Simulation summary

Q: What does r²SCAN give for orthorhombic Cu2PdZr (Cmcm)?
A: The plasma frequency is 3.55 eV, the root-mean-square Fermi velocity is 4.07 ×10⁵ m/s, the ρ_0 × λ is 17.9 ×10⁻¹⁶ Ω m², the min. plasma freq. is 2.42 eV, the largest principal value of ω_p is 4.49 eV and the figure of merit ρλ along the optimal transport axis is 12.1 ×10⁻¹⁶ Ω m².

Q: What does r2SCAN with HSE06 band edges give for Ca on Bi's site in Ca2BiO2(AsO4) (Cmc21)?
A: The number of unpaired electrons in the +2 charge state is 1, the number of unpaired electrons in the +1 charge state is 0.00, the number of unpaired electrons in the 0 charge state is 1 and the number of unpaired electrons in the -1 charge state is 0.00.

Q: What does r2SCAN+rVV10 shifted to the HSE06 gap give for rhombohedral Ac2NaS6Ta (R-3)?
A: The n(E ⊥ c) at 589 nm is 3.15 and the c-axis refractive index at 589 nm is 3.61.

Q: What does PBEsol+DMFT give for Zr2VN3 (C2/m)?
A: The calculated electronic band gap is 0.00 eV.